First-principles data

Calculations on GaPtSr$_2$ [R3m, rhombohedral] with Eliashberg theory (on r²SCAN's linear response, with PBEsol's spin-orbit correction) yield a Sommerfeld constant from r2SCAN with any spin-orbit coupling correction included of 11.09 mJ/(mol K²), an anisotropic Eliashberg T$_c$ (r2SCAN, with any spin-orbit correction) of 0.6 K, an electron-phonon coupling parameter λ$_{el}$-ph of 0.43, an isotropic Eliashberg T$_c$ of 0.3 K, a London magnetic penetration depth of the defect-free crystal (r2SCAN plus any SOC correction) of 57 nm and a clean-limit coherence length (r2SCAN, with any SOC correction) of 1995 nm.
Calculations on Fe$_3$MgO$_8$Zn$_2$ [R$\bar{3}$m, rhombohedral] with r²SCAN+U yield an average net Bader charge per Mg atom of 1.75 e, an average net Bader charge per Zn atom of 1.35 e, an average net Bader charge per Fe atom of 1.93 e and an average net Bader charge per O atom of -1.28 e.
Calculations on Al$_2$AuPt [Fm$\bar{3}$m, cubic] with vdW-DF-cx yield a DOS within ~0.2 eV of E$_F$ of 0.262 states/eV per atom and a mean Fermi speed of 11.16 10⁵ m/s.
Calculations on Ti5Te8 [R3] with GGA-PBEsol yield an atomic volume of 24 Å³ per atom.
With r²SCAN shifted to the HSE06 gap, we obtain for GeLi$_2$Zn [F$\bar{4}$3m, cubic] a 589 nm absorption coefficient due to k-conserving transitions of 49 per μm and an ideal solar cell efficiency for a 0.5 μm thick absorber with direct absorption only of 3.3 %.
Calculations on NiZn$_3$ [I4/mmm, tetragonal] with SCAN yield a DOS within ~0.4 eV of E$_F$ of 0.285 states/eV per atom.
With r²SCAN, we obtain for Al$_8$Ga$_3$Sr$_3$ [Immm, orthorhombic] a gallium 4s occupation number per atom of 1.3, an E$_F$-referenced center of mass of the occupied Ga 4s partial DOS of -5.77 eV, a gallium 4p occupation number per atom of 2.2, an E$_F$-referenced center of mass of the occupied Ga 4p partial DOS of -2.99 eV, an aluminum 3p occupation number per atom of 2.3 and an E$_F$-referenced center of mass of the occupied Al 3p partial DOS of -2.96 eV.
Calculations on Ba2Pt4InBi3 [P-4m2] with r²SCAN+rVV10 yield a g(E$_F$) of 0.57 per eV per atom.
With HISS, we obtain for the (001) surface of Sr2SiO4 [Fddd] (12.9 Å film) (remark: doubtful: it includes the strain energy of another functional's geometry) a surface formation energy of 0.8 J/m^2.
With r²SCAN+rVV10, we obtain for the (130) surface of CsNdCuTe3 [Cmcm] (remark: perhaps lowered by a distortion) a surface formation energy of 0.4 J/m^2.
Calculations on O$_7$RuY$_3$ [Amm2, orthorhombic] with r²SCAN yield a magnetic moment per atom of 0.0 μB per atom.
Calculations on CoI$_6$Np [C2/m, monoclinic] with r²SCAN+U+rVV10 shifted to the HSE06 gap yield a calculated offset of the absorption onset above the band gap of 0.13 eV, a direct-transition absorption onset at α = 10 × 10⁴ cm⁻¹ of 2.83 eV, a 589 nm absorption coefficient due to k-conserving transitions of 1.7 per μm and an ideal solar cell efficiency for a 0.5 μm thick absorber with direct absorption only of 19.0 %.